Simulation summary

Calculations on Cd2AgInS4 (space group Cm) with r2SCAN yield a frequency of the lowest Γ-point optical mode (negative values denote imaginary frequencies) of 27.32 cm^-1, an average linear CTE at 300 K of 3.142 ppm/K, a Grüneisen parameter at 300 K of 0.354, a Cp at 300 K of 185.60 J/(mol K) and a 298.15 K entropy of 301.92 J/(mol K). With PBEsol, we obtain for rutile SnO2 a frequency of the lowest Γ-point optical mode (negative values denote imaginary frequencies) of 102.9 cm^-1, an average linear CTE at 300 K of 3.451 ppm/K, an in-plane (⊥ c) coefficient of linear thermal expansion at 300 K of 3.162 ppm/K, a c-axis coefficient of thermal expansion (CTE) at 300 K of 4.029 ppm/K, a Grüneisen parameter at 300 K of 0.754 and a Cp at 300 K of 56.61 J/(mol K). In experiments on SnO2 (P42/mnm), the linear thermal expansion coefficient is 4 10⁻⁶/K (tetragonal), the linear thermal expansion coefficient is 4 10⁻⁶/K (rutile, in the basal plane), the linear thermal expansion coefficient is 3.9 10⁻⁶/K (cassiterite, along c, 313 K), the Grüneisen parameter is 0.892 (rutile, 298 K, thermodynamic, from measured expansion, bulk modulus and heat capacity) and the heat capacity is 12.6 cal/(mol K) (298 K). Calculations on ZnPd8Y3 (space group R3m) with r2SCAN yield an energy above the ground-state hull of 146 meV atom⁻¹, a cohesive energy per atom of 4.61 eV/atom, a N(EF) of 0.40 per eV per atom, a band value of the electronic specific heat coefficient of 11.3 mJ/(mol K²) and a D_calc of 9.03 g/cc. With PBEsol+DMFT, we obtain for Ni4LiSb (space group F-43m) an electronic heat capacity coefficient of 21.060 mJ/(mol K²). Calculations on Al5Mn2Ti (space group I4/mmm) with r2SCAN yield an energy above the ground-state hull of 0.0 meV atom⁻¹, a cohesive energy per atom of 4.03 eV/atom, a N(EF) of 0.28 per eV per atom, a band value of the electronic specific heat coefficient of 5.20 mJ/(mol K²) and a D_calc of 4.18 g/cc. With r2SCAN, we obtain for BeCd3S4 (space group I-42m) a phonon entropy at 50 K of 36.0 J/(mol K), a phonon entropy at 100 K of 89.6 J/(mol K), a phonon entropy at 200 K of 180.0 J/(mol K), a phonon entropy at 298 K of 247.2 J/(mol K), a phonon entropy at 600 K of 377.6 J/(mol K) and a phonon entropy at 1000 K of 477.6 J/(mol K). Calculations on IrSrBaGe (space group R3m) with r2SCAN+rVV10 yield an energy above the ground-state hull of 81 meV atom⁻¹, a cohesive energy per atom of 4.46 eV/atom, a N(EF) of 0.91 per eV per atom, a band value of the electronic specific heat coefficient of 8.56 mJ/(mol K²), a D_calc of 5.90 g/cc and an energy of formation including the spin-orbit interaction of -0.497 eV/atom. Calculations on AgPt3O6 (space group Cmmm) with r2SCAN yield an energy above the ground-state hull of 0.0 meV atom⁻¹, a cohesive energy per atom of 4.28 eV/atom, a N(EF) of 0.23 per eV per atom, a band value of the electronic specific heat coefficient of 5.4 mJ/(mol K²), a D_calc of 11.21 g/cc and an energy of formation including the spin-orbit interaction of -0.594 eV/atom. Calculations on SnNb6Te (space group Pm-3) with r2SCAN yield an energy above the ground-state hull of 0.0 meV atom⁻¹, a cohesive energy per atom of 5.79 eV/atom, a N(EF) of 0.32 per eV per atom, a band value of the electronic specific heat coefficient of 6.08 mJ/(mol K²), a D_calc of 9.05 g/cc and an energy of formation including the spin-orbit interaction of -0.273 eV/atom. Calculations on NiLa (space group Cmcm) with PBEsol+DMFT yield an electronic heat capacity coefficient of 4.114 mJ/(mol K²). When NiLa (Cmcm) is measured, the Sommerfeld coefficient is 5 mJ/(mol K²). Calculations on InRhSr2N (space group P4/mmm) with r2SCAN yield an energy above the ground-state hull of 111 meV atom⁻¹, a cohesive energy per atom of 3.78 eV/atom, a N(EF) of 0.65 per eV per atom, a band value of the electronic specific heat coefficient of 7.70 mJ/(mol K²) and a D_calc of 5.80 g/cc. With PBEsol, we obtain for SnCdPAs (space group I2_12_12_1) a frequency of the lowest Γ-point optical mode (negative values denote imaginary frequencies) of 47.64 cm^-1, an average linear CTE at 300 K of 4.481 ppm/K, a Grüneisen parameter at 300 K of 0.547, a Cp at 300 K of 93.32 J/(mol K) and a 298.15 K entropy of 147.20 J/(mol K).